First-principles data

Formula  Symmetry  Theory  Result
Y<sub>2</sub>AgGe  Amm2  r2SCAN meta-GGA  elastic stiffness C44 34.2 GPa; elastic stiffness C55 55.2 GPa; elastic stiffness C66 62.2 GPa
LiPdCl4  P-1  r2SCAN+rVV10  elastic stiffness C11 66.7 GPa; elastic stiffness C12 12.9 GPa; elastic stiffness C13 11.9 GPa; elastic stiffness C22 53.5 GPa; elastic stiffness C23 8.8 GPa; elastic stiffness C33 29.3 GPa
Nb<sub>2</sub>VC<sub>2</sub>  C2/m  r2SCAN meta-GGA  elastic stiffness C44 98.4 GPa; elastic stiffness C55 144 GPa; elastic stiffness C66 123 GPa; elastic stiffness C15 1.9 GPa; elastic stiffness C25 8.6 GPa; elastic stiffness C35 -2.2 GPa
Y<sub>3</sub>Rh<sub>2</sub>Sn  P4/mmm  r2SCAN meta-GGA  elastic stiffness C11 139 GPa; elastic stiffness C12 64.8 GPa; elastic stiffness C13 68.3 GPa; elastic stiffness C33 127 GPa; elastic stiffness C44 32.2 GPa; elastic stiffness C66 25.1 GPa
SrSnGe  P3m1  r2SCAN meta-GGA  elastic stiffness C11 91.9 GPa; elastic stiffness C12 29.2 GPa; elastic stiffness C13 26.7 GPa; elastic stiffness C33 57.8 GPa; elastic stiffness C44 31.8 GPa; elastic stiffness C14 -14.0 GPa
CdZnSe2  Pmn21  r2SCAN+rVV10 and r2SCAN  elastic stiffness C11 85.9 GPa; elastic stiffness C12 50.1 GPa; elastic stiffness C13 38.7 GPa; elastic stiffness C22 92.9 GPa; elastic stiffness C23 41.5 GPa; elastic stiffness C33 99.1 GPa
bismuthinite (bismuth trisulfide)  Pnma  r2SCAN+rVV10  elastic stiffness C44 33.7 GPa; elastic stiffness C55 23.8 GPa; elastic stiffness C66 7.2 GPa
Mn2O3  R-3  r2SCAN+U  elastic stiffness C11 308 GPa; elastic stiffness C12 150 GPa; elastic stiffness C13 135 GPa; elastic stiffness C33 292 GPa; elastic stiffness C44 58.9 GPa; elastic stiffness C14 21.9 GPa